DFT results

Task: estimate the r²SCAN+rVV10 result for the Sn(100)/TiSi-ended Ti5Si3(0001) (Mn5Si3 type) interface.
Answer: interfacial work of separation 1.63 J m-2, adhesion energy Wad (capped at twice the metal's surface energy) 1.19 J m-2, equilibrium wetting angle θeq 0 ° and interface distance d_int 2.39 Å

Task: estimate the r²SCAN+rVV10 result for rhombohedral GeTe(11-20) deposited on hexagonal SrIn2P2(0001).
Answer: interfacial work of separation 1.24 J m-2 and shortest film–substrate distance 2.68 Å

Q: What does r²SCAN+rVV10 give for scheelite-type ZrGeO4(112) deposited on monoclinic V2O5(001)?
A: The interfacial work of separation is 0.47 J m-2, the shortest film–substrate distance is 1.97 Å and the interface dipole potential is 0.62 eV.

Task: estimate the r²SCAN+rVV10 result for rock-salt ThP(100) deposited on orthorhombic AuSn4(010).
Answer: interfacial work of separation 1.37 J m-2, shortest film–substrate distance 3.29 Å and work function of ThP minus that of AuSn4 -1.48 eV

Task: estimate the r²SCAN+rVV10 result for fcc Au(111) deposited on rhombohedral MgCN2(01-12) (remark: this method failed a lab check: work of separation).
Answer: interfacial work of separation 0.606 J m-2

Task: estimate the r²SCAN+rVV10 result for orthorhombic Co2Si(101) deposited on trigonal CaMg2Bi2(10-11) (remark: this method failed a lab check: work of separation).
Answer: interfacial work of separation 1.90 J m-2

Q: What does r²SCAN+rVV10 give for hexagonal Ti2AlC(0001) deposited on orthorhombic GeAsSe(001) (remark: this method failed a lab check: work of separation)?
A: The interfacial work of separation is 2.53 J m-2.

Task: estimate the r²SCAN+rVV10 result for P63/mcm Ti5Si3(10-10) on Pna21 ZnSiN2(010) (remark: this method failed a lab check: work of separation).
Answer: interfacial work of separation 3.09 J m-2